DFT results

crystal & symmetry & method & remark & result \\
\hline
AuBSe$_2$ & I-42d, #122 & r2SCAN & - & unit cell volume 303.8 Å³; number of atoms in the cell 16 \\
Ga$_2$AlN$_3$ & P3m1, #156 & PBE & - & unit cell volume (6 atoms) 68.34 Å³ \\
NiIn$_7$V$_8$O$_{32}$ & C2/m, #12 & HSE06 & - & unit cell volume 1275 Å³; number of formula units Z 2; volume per atom 13.28 Å³ \\
kyawthuite (BiSbO$_4$) & - & r2SCAN & - & unit cell volume (Z = 4) 323.3 Å³ \\
Cu$_{33}$Ag$_7$ & P1, #1 & r2SCAN & - & unit cell volume (40 atoms) 500.8 Å³; volume per atom 12.52 Å³ \\
Ca$_4$Zn$_4$S$_5$Se$_3$ & P3m1, #156 & PBEsol & - & unit cell volume 406.4 Å³; number of formula units Z 1; volume per atom 25.40 Å³ \\
Tl$_2$NbSCl$_5$ & I4mm, #107 & rMS-RPBEl & doubtful: it relaxed to a cell whose proportions differ from the given one's by over 8% & unit cell volume 624.8 Å³; number of atoms in the cell 18 \\
Ti$_4$GaSn & P-6m2, #187 & LAK & - & unit cell volume (Z = 1) 106.7 Å³; volume per atom 17.78 Å³ \\
CrMn$_2$Ni & Fm-3m, #225 & MACE-MPA-0 (machine-learned potential) & - & unit cell volume 193.6 Å³; number of formula units Z 4 \\
Cu$_{15}$In$_8$Al$_8$RhS$_{32}$ & P2, #3 & r²SCANh & - & unit cell volume 1274 Å³; number of atoms in the cell 64 \\
WMoC$_2$ & Pmm2, #25 & r2SCAN & - & unit cell volume 41.69 Å³; number of formula units Z 1 \\
A7 Sb & - & SevenNet-l3i5 (machine-learned potential) & - & unit cell volume (hexagonal axes) 192.5 Å³; number of atoms in the cell 6 \\
Mn$_2$Ni$_4$MgGa & R-3m, #166 & MACE-MPA-0 (machine-learned potential) & - & unit cell volume (hexagonal axes, 24 atoms) 304.4 Å³ \\
AlSb & - & SevenNet-0 (machine-learned potential) & - & unit cell volume (8 atoms) 241.9 Å³; volume per atom 30.24 Å³ \\
BiSbSe$_2$Te & R3m, #160 & r²SCAN+D3(BJ) & - & unit cell volume (hexagonal axes) 446.9 Å³; number of formula units Z 3 \\
Mn9FeGa16 & R3m & PBE & - & unit cell volume (hexagonal axes, 78 atoms) 1131 Å³; volume per atom 14.50 Å³ \\
FeCo$_3$PtNi$_3$ & Pmm2, #25 & EAM (force field) & - & unit cell volume 90.74 Å³; number of formula units Z 1; volume per atom 11.34 Å³ \\
ZnAl$_2$Te$_4$ & P-42m, #111 & mBEEF & - & unit cell volume (7 atoms) 217.6 Å³; volume per atom 31.08 Å³ \\
Li$_2$Cu$_8$B$_{19}$C$_{22}$N$_{19}$I$_{10}$ & P1, #1 & r²SCAN+rVV10 & - & unit cell volume 1118 Å³; number of atoms in the cell 80; volume per atom 13.97 Å³ \\
KAs4O6Br & P6/mmm & PBEsol & - & unit cell volume 216.2 Å³; number of formula units Z 1; volume per atom 18.02 Å³ \\
Ru$_2$RhNi$_2$Al$_5$ & P4mm, #99 & PET-OMat-S (machine-learned potential) & - & unit cell volume (Z = 1) 129.8 Å³ \\
B6AsSb5 & P3m1 & LDA & - & unit cell volume 203.2 Å³; number of atoms in the cell 12 \\
K2CaSnSe4 & P2/m & optPBE-vdW & - & unit cell volume (8 atoms) 236.4 Å³ \\
Zn4Ge4TeSe3 & P3m1 & MACE-MPA-0 (machine-learned potential) & - & unit cell volume 258.0 Å³; number of formula units Z 1; volume per atom 21.50 Å³ \\